First-principles data

Compound & Space group & System & Theory & Remark & Result \\
\hline
DyRu2Si2 & I4/mmm & dilute Y solute & r2SCAN meta-GGA & it replaces Dy; with a chemical potential of -2.26 eV for the replaced atom & enthalpy of dissolution of the solute from its elemental form -2.21 eV \\
MnPt & P4/mmm & dilute P solute & r2SCAN meta-GGA & it replaces Mn; with a chemical potential of -1.23 eV for the replaced atom & enthalpy of dissolution of the solute from its elemental form 1.20 eV \\
211 MAX phase vanadium aluminum carbide & - & dilute nitrogen atom occupying a carbon lattice site & r2SCAN meta-GGA & with a chemical potential of -1.49 eV for the replaced atom & enthalpy of dissolution of the solute from its elemental form -2.82 eV \\
α-tungsten & - & Ag at infinite dilution & r2SCAN meta-GGA & it replaces W & enthalpy of dissolution of the solute from its elemental form 2.67 eV; solution energy at the solubility limit 2.67 eV; volume difference relative to the pure host 1.0 Å³ per solute atom; strongest solute–vacancy binding energy among neighboring sites 0.63 eV \\
cubic TaW & Fd$\bar{3}$m, #227 & Si at infinite dilution & r2SCAN meta-GGA & it replaces Ta; with a chemical potential of -0.03 eV for the replaced atom & enthalpy of dissolution of the solute from its elemental form 0.03 eV \\
orthorhombic SrRh$_2$Ga$_2$ & Fddd, #70 & Y at infinite dilution & r2SCAN meta-GGA & it replaces Sr; with a chemical potential of -0.93 eV for the replaced atom & enthalpy of dissolution of the solute from its elemental form -0.83 eV \\
TiFeP & Pnma & dilute Cu solute & r2SCAN meta-GGA & it replaces Fe; with a chemical potential of -0.33 eV for the replaced atom & enthalpy of dissolution of the solute from its elemental form 0.33 eV \\
hexagonal Zr$_6$RhTe$_2$ & P$\bar{6}$2m, #189 & Al at infinite dilution & r2SCAN meta-GGA & it replaces Te; with a chemical potential of -2.42 eV for the replaced atom & enthalpy of dissolution of the solute from its elemental form -1.46 eV \\